Within r2SCAN+rVV10, CaYAgTe3 in Cmcm is found to have a mean Bader basin volume V_Bader of Ag of 21.9 Å3, a mean Bader basin volume V_Bader of Ca of 15.5 Å3, a mean Bader basin volume V_Bader of Y of 16.3 Å3 and a mean Bader basin volume V_Bader of Te of 40.6 Å3.
Within DFT (r2SCAN), PbBiVO5 in #12 is found to have a mean Bader basin volume V_Bader of Pb of 21.1 Å3, a mean Bader basin volume V_Bader of Bi of 19.1 Å3, a mean Bader basin volume V_Bader of V of 7.5 Å3 and a mean Bader basin volume V_Bader of O of 14.8 Å3.
Within r2SCAN+rVV10, fluorobenzoic acid in #14 is found to have a mean Bader basin volume V_Bader of C of 9.5 Å3, a mean Bader basin volume V_Bader of H of 5.2 Å3, a mean Bader basin volume V_Bader of O of 16.6 Å3 and a mean Bader basin volume V_Bader of F of 17.0 Å3.
Hf3Bi in Cmcm was studied in DFT (r2SCAN), where its mean Bader basin volume V_Bader of Hf equals 20.5 Å3 and its mean Bader basin volume V_Bader of Bi equals 30.5 Å3.
Within r2SCAN+U, Li4Cr3Sn5O16 in #8 is found to have a mean Bader basin volume V_Bader of Li of 3.1 Å3, a mean Bader basin volume V_Bader of Cr of 8.1 Å3, a mean Bader basin volume V_Bader of Sn of 10.6 Å3 and a mean Bader basin volume V_Bader of O of 14.1 Å3.
K3Na3SnI8 in R-3m was studied in r2SCAN+rVV10, where its mean Bader basin volume V_Bader of K equals 22.5 Å3, its mean Bader basin volume V_Bader of Na equals 10.3 Å3, its mean Bader basin volume V_Bader of Sn equals 25.7 Å3 and its mean Bader basin volume V_Bader of I equals 57.0 Å3.
Within DFT (r2SCAN), Ti2MoGa in #123 is found to have a mean Bader basin volume V_Bader of Ti of 10.9 Å3, a mean Bader basin volume V_Bader of Mo of 21.1 Å3 and a mean Bader basin volume V_Bader of Ga of 20.0 Å3.
ScAuAl2 in #63 was studied in DFT (r2SCAN), where its mean Bader basin volume V_Bader of Sc equals 12.0 Å3, its mean Bader basin volume V_Bader of Au equals 34.1 Å3 and its mean Bader basin volume V_Bader of Al equals 12.6 Å3.
Within r2SCAN+rVV10, Pt5IrSe12 in C2/m is found to have a mean Bader basin volume V_Bader of Pt of 17.8 Å3, a mean Bader basin volume V_Bader of Ir of 17.3 Å3 and a mean Bader basin volume V_Bader of Se of 23.1 Å3.
Within DFT (r2SCAN), YAg7F12 in P-1 is found to have a mean Bader basin volume V_Bader of Ag of 18.2 Å3, a mean Bader basin volume V_Bader of Y of 12.4 Å3 and a mean Bader basin volume V_Bader of F of 14.0 Å3.
Within r2SCAN+rVV10, C12H13CdNO6S2 in #4 is found to have a mean Bader basin volume V_Bader of N of 14.3 Å3, a mean Bader basin volume V_Bader of H of 6.4 Å3, a mean Bader basin volume V_Bader of Cd of 14.5 Å3, a mean Bader basin volume V_Bader of C of 9.1 Å3, a mean Bader basin volume V_Bader of O of 16.8 Å3 and a mean Bader basin volume V_Bader of S of 13.9 Å3.
Within r2SCAN+U, FeGeMoO6 in P42nm is found to have a mean Bader basin volume V_Bader of Fe of 7.5 Å3, a mean Bader basin volume V_Bader of Ge of 6.1 Å3, a mean Bader basin volume V_Bader of Mo of 9.3 Å3 and a mean Bader basin volume V_Bader of O of 11.6 Å3.
RbLiTiCl6 in P312 was studied in r2SCAN+rVV10, where its mean Bader basin volume V_Bader of Rb equals 28.4 Å3, its mean Bader basin volume V_Bader of Li equals 3.5 Å3, its mean Bader basin volume V_Bader of Ti equals 8.2 Å3 and its mean Bader basin volume V_Bader of Cl equals 31.7 Å3.
Within DFT (r2SCAN), Ca4Cu in Pm-3m is found to have a mean Bader basin volume V_Bader of Ca of 29.2 Å3 and a mean Bader basin volume V_Bader of Cu of 68.7 Å3.
BaHCl3 in P21/c was studied in r2SCAN+rVV10, where its mean Bader basin volume V_Bader of Ba equals 26.0 Å3, its mean Bader basin volume V_Bader of H equals 3.0 Å3 and its mean Bader basin volume V_Bader of Cl equals 32.5 Å3.
Within DFT (r2SCAN), AgAl2O2(AsO4) in #15 is found to have a mean Bader basin volume V_Bader of Ag of 19.8 Å3, a mean Bader basin volume V_Bader of Al of 3.4 Å3, a mean Bader basin volume V_Bader of As of 7.6 Å3 and a mean Bader basin volume V_Bader of O of 15.3 Å3.